compound & symmetry & method & remark & result \\
\hline
Ca3Ag2Sn2As4 & P-3m1 & r2SCAN+rVV10 & - & unit-cell volume 277.6 Å³; number of atoms in the cell 11 \\
Y$_{3}$CS & C2 & DFT (PBEsol) & - & unit cell volume (20 atoms) 428.6 Å³ \\
TiPdCuIn & F-43m & LAK & - & conventional cell volume 265.7 Å³; number of atoms in the cell 16 \\
MnP & P6$_{3}$/mmc & optB88-vdW & not the ground state; doubtful & volume of the unit cell (4 atoms) 52.16 Å³ \\